Calculated properties

Task: estimate the DFT (PBE) result for rhombohedral antimony (-1% biaxial strain in the (0001) plane).
Answer: strain energy Es 1.963 meV atom⁻¹ and average in-plane normal stress (+ tensile, − compressive) -0.943 GPa

Task: estimate the DFT-LDA result for the (010) surface of PbZrS3 [Pnma] (7.4 Å film).
Answer: average nearest-neighbor distance ⟨dNN⟩ 2.450 Å, distance between the top and bottom atomic planes of the slab 6.194 Å and shortest interatomic distance d_min 2.352 Å

Task: estimate the r2SCAN with independent particles and G0W0's gap, at long wavelengths result for potassium germanium chloride (KGeCl3) [#11] (gap: G0W0, wavelength: 589, thickness: 500).
Answer: static refractive index in the independent-particle approximation 1.70 and IPA birefringence Δn(0) in the static limit 0.073

Task: estimate the r2SCAN+rVV10 result for ordered Na0.5Li0.5I [#26].
Answer: crystallographic density Dx 3.16 g/cm^3, formation energy with respect to competing phases 60 meV atom⁻¹ and cohesive energy (E_coh) 2.77 eV per atom